When P63/mmc Ru(0001) on F-43m CdS(111)A is calculated with r2SCAN+rVV10 (remark: this method failed a lab check: work of separation), the ideal work of separation is 1.98 J/m^2.
We ran r2SCAN+rVV10 on Fm-3m SrO(100) on I4/mmm SrO2(001) and found that its ideal work of separation is 1.01 J/m^2, its closest atomic contact across the interface is 2.41 Å and its potential step due to the interface dipole is -1.00 eV.
When rhombohedral Bi(01$\bar{1}$2)/orthorhombic Ag$_{2}$GeS$_{3}$(110) is calculated with r2SCAN+rVV10 (remark: this method failed a lab check: work of separation), the ideal work of separation is 0.56 J/m^2.
When cubic Sr$_{3}$SnO(110)/cubic SnF$_{3}$(110) is calculated with r2SCAN+rVV10 (remark: this method failed a lab check: work of separation), the ideal work of separation is 2.14 J/m^2.
We ran r2SCAN+rVV10 on hexagonal Mg(10$\bar{1}$1)/δ-Ni$_{2}$Si(001) and found that its ideal work of separation is 3.18 J/m^2, its closest atomic contact across the interface is 2.52 Å and its ΔΦ (Mg relative to Ni$_{2}$Si) is -0.822 eV.
When F-43m AlAs(110) on I4/m Ba2CaWO6(001) is calculated with r2SCAN+rVV10, the ideal work of separation is 1.28 J/m^2, the closest atomic contact across the interface is 1.79 Å and the potential step due to the interface dipole is 2.98 eV.
When trigonal TiSe$_{2}$(0001)/cubic ScAs(100) is calculated with r2SCAN+rVV10, the ideal work of separation is 0.501 J/m^2, the closest atomic contact across the interface is 2.98 Å and the ΔΦ (TiSe$_{2}$ relative to ScAs) is 1.07 eV.
We ran r2SCAN+rVV10 on cubic ScAl$_{3}$(100)/tetragonal HfO$_{2}$(001) (remark: this method failed a lab check: work of separation) and found that its ideal work of separation is 1.41 J/m^2.